{"compound": "LaAgIn", "space_group": "P-6m2, #187", "method": "DFT (r2SCAN)", "per-atom electron population of the occupied In(5s) states": 1.2, "occupied In 5s band center relative to the Fermi level [eV]": -5.56, "per-atom electron population of the occupied In(5p) states": 2.4, "occupied In 5p band center relative to the Fermi level [eV]": -1.65}
{"compound": "Y2Sc2Ga2O", "space_group": "I4/mmm", "method": "DFT (r2SCAN)", "per-atom electron population of the occupied Y(4d) states": 1.8, "occupied Y 4d band center relative to the Fermi level [eV]": -2.05, "per-atom electron population of the occupied Sc(3d) states": 1.7, "occupied Sc 3d band center relative to the Fermi level [eV]": -2.60, "per-atom electron population of the occupied Ga(4s) states": 1.2, "occupied Ga 4s band center relative to the Fermi level [eV]": -6.37}
{"compound": "Pd2Si3", "space_group": "P6_3/mmc, #194", "method": "DFT (r2SCAN)", "per-atom electron population of the occupied Pd(4d) states": 9.2, "occupied Pd 4d band center relative to the Fermi level [eV]": -4.78, "per-atom electron population of the occupied Si(3p) states": 2.7, "occupied Si 3p band center relative to the Fermi level [eV]": -4.28}
{"compound": "Sc6Pt13In4", "space_group": "Im-3m, #229", "method": "DFT (r2SCAN)", "per-atom electron population of the occupied In(5p) states": 2.3, "occupied In 5p band center relative to the Fermi level [eV]": -4.22}
{"compound": "Li4FeRuO6", "space_group": "C2, #5", "method": "r2SCAN+U", "per-atom electron population of the occupied Fe(3d) states": 5.7, "centroid of the occupied Fe 3d PDOS (E_VBM = 0) [eV]": -5.75, "per-atom electron population of the occupied Ru(4d) states": 5.6, "centroid of the occupied Ru 4d PDOS (E_VBM = 0) [eV]": -4.16, "per-atom electron population of the occupied O(2p) states": 5.1, "centroid of the occupied O 2p PDOS (E_VBM = 0) [eV]": -2.83}
{"compound": "Ce2Ir3Cu", "space_group": "R-3m, #166", "method": "DFT (r2SCAN)", "per-atom electron population of the occupied Ce(5d) states": 2.5, "occupied Ce 5d band center relative to the Fermi level [eV]": -3.01, "per-atom electron population of the occupied Ce(4f) states": 1.1, "occupied Ce 4f band center relative to the Fermi level [eV]": -1.07, "per-atom electron population of the occupied Ir(5d) states": 7.9, "occupied Ir 5d band center relative to the Fermi level [eV]": -2.96}
{"compound": "OsOBrCl", "space_group": "Imm2, #44", "method": "r2SCAN+rVV10", "per-atom electron population of the occupied Os(5d) states": 6.1, "centroid of the occupied Os 5d PDOS (E_VBM = 0) [eV]": -3.54, "per-atom electron population of the occupied O(2p) states": 4.8, "centroid of the occupied O 2p PDOS (E_VBM = 0) [eV]": -5.43, "per-atom electron population of the occupied Br(4p) states": 5.1, "centroid of the occupied Br 4p PDOS (E_VBM = 0) [eV]": -4.00}
{"compound": "Ti5VC3", "space_group": "C2/m, #12", "method": "DFT (r2SCAN)", "per-atom electron population of the occupied Ti(3d) states": 2.8, "occupied Ti 3d band center relative to the Fermi level [eV]": -1.92, "per-atom electron population of the occupied V(3d) states": 3.8, "occupied V 3d band center relative to the Fermi level [eV]": -1.82, "per-atom electron population of the occupied C(2p) states": 3.4, "occupied C 2p band center relative to the Fermi level [eV]": -3.52}